Simulation summary

* SrNi3Au2 (#191): r²SCAN D(EF) 0.71 per eV per atom
* NiSnCl6 (P-31c): HSE06 calculated band gap 4.13 eV
* La3ZnN (#221): r2SCAN+rVV10 imaginary part of the dielectric constant due to interband transitions at 3 eV 5.6, imaginary part of the dielectric constant due to interband transitions at 5 eV 8.3
* TlSrMoF6 (#163): r2SCAN+U magnitude of the Mo spin magnetic moment with spin-orbit coupling 1.76 Bohr magnetons, net spin moment with SOC 3.00 μB per formula unit
* AgMgGaF6 (#163): r²SCAN shear modulus of elasticity 18.9 GPa, Young's modulus E 51.1 GPa, Poisson's ratio ν 0.35, mass per unit volume 4.35 g/cm3, bulk modulus of elasticity 49.7 GPa, universal elastic anisotropy (AU) 1.4
* CaMg30TiO32 (#123): r2SCAN+U energy above the convex hull 32 meV per atom, mass per unit volume 3.63 g/cm3
* BaSrMgAsP (Cmc21): r2SCAN+rVV10 (remark: without LO-TO splitting) top zone-centre optical mode 305 cm⁻¹
* NiPd3As8 (#148): r²SCAN second-order elastic constant C11 205 GPa, second-order elastic constant C12 78.6 GPa, second-order elastic constant C13 88.0 GPa, second-order elastic constant C33 187 GPa, second-order elastic constant C44 82.4 GPa, second-order elastic constant C14 23.1 GPa
* Ga2Al2P3Sb (#5), with the lattice vectors of Ga2Al2As3Sb: GGA-PBEsol minimum optical phonon frequency ω_min at the Γ point (imaginary modes negative) 93.44 cm⁻¹
* CuMg2O3 (#71): r2SCAN+U magnetization M 0.00 μB/atom
* BaCd2O3 (#71): Hartree-Fock+SOC minimum optical phonon frequency ω_min at the Γ point (imaginary modes negative) -196.3 cm⁻¹
* Ba2MgC6O6N6 (R-3), (01-12) surface, ending in O (out of CO) over Ba, C (out of CO) and N, from the bulk band edges: HSE06 VBM depth below vacuum 7.05 eV